First-principles data

Formula; Symmetry; System; Functional; Remark; Result
SrMoO4; C2/m, no. 12; -; r2SCAN; -; "average Bader charge of Sr 1.70 e; average Bader charge of Mo 2.72 e; average Bader charge of O -1.10 e"
CrU2N3; Immm, no. 71; -; r2SCAN; -; "Bader volume averaged over Cr sites 10.9 Å^3; Bader volume averaged over U sites 16.9 Å^3; Bader volume averaged over N sites 11.1 Å^3"
Ti15MoN17Br15; P4mm, no. 99; -; r2SCAN; -; "theoretical density 3.60 g/cm3; ΔE vs. competing phases 72 meV per atom; atomisation energy per atom 5.16 eV atom⁻¹"
Rb2Pd3P2; C2, no. 5; -; r²SCAN+rVV10; -; ρλ figure of merit along the worst transport axis 482 ×10⁻¹⁶ Ω m²
β-Si3N4; -; complex formed by a Si-on-N antisite and a B substitutional on Si; HSE06; "B_Si–Si_N(0) can rearrange into a lower defect; B_Si–Si_N can rearrange into a lower defect"; "(1+/0) level relative to the valence band maximum 1.69 eV; (1+/0) level's depth below the conduction band minimum 4.09 eV"
ZnPt3O6; Cmmm, no. 65; -; r2SCAN; -; formation energy per atom -0.85 eV atom⁻¹
TlScTe2; P63/mmc; -; r²SCAN with spin–orbit coupling; -; "VB spin splitting 0.00 meV; valence-band spin-splitting strength αv 0.00 eV Å; spin splitting ΔCB 0.00 meV; spin-splitting parameter α of the conduction band 0.00 eV Å"
BaCuSn2; Cmcm, no. 63; Sn-119 Mossbauer data; r2SCAN; -; average isomer shift relative to CaSnO3 or SnO2 2.07 mm/s
BaSrF4; I41/amd, no. 141; -; r2SCAN; -; "theoretical density 4.64 g/cm3; ΔE vs. competing phases 14 meV per atom; atomisation energy per atom 5.42 eV atom⁻¹"
MnAs2; I212121; -; r2SCAN; -; "highest magnetic moment on any atom 4.24 μ_B; magnetization 0.00 T; E(lowest non-FM order) − E(FM) -85 meV per magnetic atom"
RbNaLiAs; R3m; -; r²SCAN+rVV10; -; "mh (∥ ab) 0.74 m0; mh* along c 24 m0"
(11-20) Sr2CuSi surface; R3m, no. 160; 6.2 Å thick; r²SCAN+SOC; -; calculated E_gap 0.00 eV
ScZnGaO4; R3m, no. 160; P substitutional on O (next to 3 Sc and 1 Zn), on 1 of 16 sublattice sites; mBJ; -; "total magnetic moment per cell 1 μ_B; largest atomic spin magnetic moment 0.441 μ_B"
Y2Fe5B4; Fmmm, no. 69; -; r2SCAN; -; "volume-specific absorption cross-section σ_abs/V of a small sphere in H₂O (400–700 nm) 15 μm²/μm³; volume-specific absorption cross-section σ_abs/V of a small sphere in H₂O (700–1350 nm) 5.3 μm²/μm³"
AgCd2AlTe4; I-42m, no. 121; evaluated at temperature T = 300 K; r²SCAN+rVV10; -; "cubic-to-harmonic force ratio in percent at classical thermal displacements 23; percentage of the inverse lifetime of heat-carrying phonons due to four-phonon collisions 28; percentage of κ_lat carried by phonon coherences 4"
NaMgAs; P4/nmm, no. 129; holes in the valence band; r²SCAN with spin–orbit coupling; -; "maximum power factor per unit relaxation time (PF/τ) at 300 K 17 ×10¹⁰ W/(m K² s); maximum power factor per unit relaxation time (PF/τ) at 600 K 40 ×10¹⁰ W/(m K² s); maximum power factor per unit relaxation time (PF/τ) at 900 K 59 ×10¹⁰ W/(m K² s)"